Computed values

r2SCAN+rVV10 gives Tl₂Hg₂ZnS₄ (space group Ibam) a volume of the conventional unit cell of 884.2 Å³ and a number of atoms in the cell of 36.
r2SCAN+rVV10 predicts that Tl4Y3UTe8 (space group R-3m) has a volume of the unit cell (hexagonal axes, 48 atoms) of 1660 Å³.
DFT (PBEsol) gives Pt₂NI (space group P-4m2) a unit cell volume (4 atoms) of 73.23 Å³ and a volume per atom of 18.31 Å³.
r2SCAN+U predicts that Cr4Sb2O9 (space group C2/c) has a unit cell volume (60 atoms) of 707.4 Å³ and a volume per atom of 11.79 Å³.
r2SCAN meta-GGA gives CaHfAs₂ (space group R-3m) a unit cell volume (hexagonal axes) of 272.0 Å³ and a number of formula units Z of 3.
r2SCAN meta-GGA predicts that NaB2AsO6 (space group R-3) has a unit cell volume (hexagonal axes, 30 atoms) of 291.6 Å³.
r2SCAN meta-GGA predicts that Ti₂Pd₂In (space group P4/mbm) has a unit cell volume of 170.3 Å³, a number of atoms in the cell of 10 and a volume per atom of 17.03 Å³.
r2SCAN meta-GGA gives Ag4TiTe4 (space group I-42m) a unit cell volume of 530.2 Å³ and a number of formula units Z of 2.
DFT (PBE) predicts that HfMo₂CN₂ (space group P3m1) has a conventional cell volume of 65.61 Å³ and a number of formula units Z of 1.
r2SCAN+SOC gives HfPo (space group P6₃/mmc) a unit cell volume (4 atoms) of 103.1 Å³.
DFT (PBEsol) gives HfNbGaC (space group P3m1) a unit cell volume (Z = 3) of 179.3 Å³.
PET-OMAD-S (machine-learned potential) gives RuIr3 (space group Pm-3m) a volume of the conventional unit cell of 55.44 Å³, a number of formula units Z of 1 and a volume per atom of 13.86 Å³.
r2SCAN0 gives rock-salt CaTe (space group Fm-3m) a unit cell volume of 259.8 Å³, a number of atoms in the cell of 8 and a volume per atom of 32.48 Å³.
r2SCAN meta-GGA gives NaZn₄SnAs₂ (space group R-3m) a cell volume V (hexagonal axes) of 509.3 Å³ and a number of formula units Z of 3.
PET-MAD-S 1.6+D3(BJ) (machine-learned potential) gives NaHgBiS₄ (space group I-4) a cell volume V (14 atoms) of 412.2 Å³ and a volume per atom of 29.44 Å³.
DFT-LDA gives Hf₂Zr₃O₁₀ (space group R-3m) a cell volume (hexagonal axes) of 474.0 Å³ and a number of formula units Z of 3.
r2SCAN meta-GGA predicts that Ga₅P₂As₂Sb (space group Imm2) has a unit cell volume (20 atoms) of 456.4 Å³.
HSE06 hybrid DFT predicts that ZrCu5Ga (space group P4/mmm) (remark: doubtful: it relaxed to a cell whose proportions differ from the given one's by over 8%) has a cell volume V (7 atoms) of 104.3 Å³.
DFT (PBEsol) predicts that Li₂PdIn (space group F-43m) has a volume of the conventional unit cell of 251.2 Å³ and a number of formula units Z of 4.
r2SCAN meta-GGA gives chromium(III) phosphide (CrP) (space group C2/c) a cell volume V of 93.47 Å³ and a number of formula units Z of 4.
r2SCAN meta-GGA gives Rh₂MnGa (space group Fm-3m) a unit-cell volume of 218.7 Å³ and a number of atoms in the cell of 16.
r2SCAN+rVV10 predicts that NiSbTe (space group P3m1) has a conventional cell volume of 66.85 Å³ and a number of atoms in the cell of 3.
DFT (PBEsol) predicts that TiNbCl₆ (space group Fm-3m) has a cell volume V of 863.4 Å³ and a number of atoms in the cell of 32.
DFT (PBE) gives In₂GaAlO₆ (space group P-6m2) a volume of the unit cell of 115.8 Å³, a number of atoms in the cell of 10 and a volume per atom of 11.58 Å³.
r2SCAN meta-GGA predicts that KGdTe₄ (space group P4/nbm) has a unit cell volume of 417.7 Å³, a number of atoms in the cell of 12 and a volume per atom of 34.80 Å³.
r2SCAN meta-GGA predicts that LiCuMn₂N₂ (space group Pm) has a conventional cell volume of 65.76 Å³ and a number of atoms in the cell of 6.
PET-OMAD-S (machine-learned potential) predicts that ordered Hf₀.₅Zr₀.₅S₂ (space group R-3m) has a unit-cell volume (hexagonal axes) of 330.5 Å³ and a number of atoms in the cell of 18.
DFT-LDA gives VWCN (space group Pmn2₁) a conventional cell volume (Z = 2) of 73.80 Å³.
DFT-LDA predicts that In2N (space group P63mc) has a cell volume (6 atoms) of 98.57 Å³.
r2SCAN+D3(BJ)-ATM predicts that triclinic ruthenium tetraphosphide has a conventional cell volume (15 atoms) of 231.8 Å³.
DFT-LDA predicts that Ag₃Au₂Bi (space group R32) has a cell volume V (hexagonal axes, Z = 3) of 325.1 Å³.
WC gives scheelite-type CaZnF₄ a unit cell volume of 293.0 Å³ and a number of atoms in the cell of 24.